Calculated properties

Within rev-vdW-DF2, Pd3AlPb2Br2 in Imm2 (at 1.5 GPa) is found to have a D(E) averaged from about 0.2 eV below to about 0.2 eV above EF of 0.350 states/eV per atom.

Within r2SCAN+D4, 9R Li in R-3m (+2.25% shear strain between [11-20] and [0001]) is found to have a D(E) averaged from about 0.2 eV below to about 0.2 eV above EF of 0.457 states/eV per atom, a Fermi-surface average of vF of 8.521 10⁵ m/s, a strain energy Es of 0.219 meV per atom and a stress in shear of 0.127 GPa.

shandite-type Sn2Ni3S2 was studied in vdW-DF2, where its D(E) averaged from about 0.2 eV below to about 0.2 eV above EF equals 0.449 states/eV per atom.

Within r2SCAN meta-GGA, NbSSe in R3m is found to have a D(E) averaged from about 0.2 eV below to about 0.2 eV above EF of 0.857 states/eV per atom and a Fermi-surface average of vF of 2.377 10⁵ m/s.

Within DFT-LDA, rock-salt LaSb in Fm-3m (-1% biaxial strain in the (001) plane) (remark: doubtful) is found to have a D(E) averaged from about 0.2 eV below to about 0.2 eV above EF of 0.169 states/eV per atom.

Sn3Ag in P-3m1 (on the lattice of AgIn3) was studied in PBE+D3(BJ), where its D(E) averaged from about 0.2 eV below to about 0.2 eV above EF equals 0.510 states/eV per atom.

PdMg in Pm-3m (on the lattice of MgAu) was studied in r2SCAN meta-GGA, where its D(E) averaged from about 0.2 eV below to about 0.2 eV above EF equals 0.452 states/eV per atom, its Fermi-surface average of vF equals 8.395 10⁵ m/s, its unscreened plasma energy averaged over polarisation directions equals 7.690 eV and its directionally averaged resistivity–mean free path product equals 8.400 10⁻¹⁶ Ω m².

Within revPBE, Ru2LaSi2 in I4/mmm is found to have a D(E) averaged from about 0.2 eV below to about 0.2 eV above EF of 0.433 states/eV per atom.

Ni3Au3Fe2 in Pmmm was studied in DFT-LDA, where its D(E) averaged from about 0.2 eV below to about 0.2 eV above EF equals 1.289 states/eV per atom, its near-EF spin polarization equals -75.67 % and its highest spin magnetic moment among all atomic sites equals 2.845 Bohr magnetons.

Within BLYP, ZnPt in P-6m2 (on the lattice of LiPt) is found to have a D(E) averaged from about 0.2 eV below to about 0.2 eV above EF of 0.520 states/eV per atom, a Fermi-surface average of vF of 6.867 10⁵ m/s, an unscreened plasma energy averaged over polarisation directions of 7.612 eV, an intraband plasma energy for polarisation parallel to the basal plane of 6.971 eV, a Drude plasma energy ħω_p along the c axis of 8.756 eV and a directionally averaged resistivity–mean free path product of 7.583 10⁻¹⁶ Ω m².

Within DFT (PBEsol), Cu2La in P6/mmm (+0.8% uniaxial strain along [0001]) is found to have a D(E) averaged from about 0.2 eV below to about 0.2 eV above EF of 0.601 states/eV per atom, a Fermi-surface average of vF of 5.474 10⁵ m/s, an unscreened plasma energy averaged over polarisation directions of 5.228 eV, an intraband plasma energy for polarisation parallel to the basal plane of 5.614 eV, a Drude plasma energy ħω_p along the c axis of 4.354 eV and a directionally averaged resistivity–mean free path product of 11.04 10⁻¹⁶ Ω m².

TaWC2 in P3m1 was studied in r2SCAN meta-GGA, where its D(E) averaged from about 0.2 eV below to about 0.2 eV above EF equals 0.575 states/eV per atom, its Fermi-surface average of vF equals 3.827 10⁵ m/s, its unscreened plasma energy averaged over polarisation directions equals 4.467 eV, its intraband plasma energy for polarisation parallel to the basal plane equals 3.437 eV, its Drude plasma energy ħω_p along the c axis equals 6.019 eV and its directionally averaged resistivity–mean free path product equals 11.40 10⁻¹⁶ Ω m².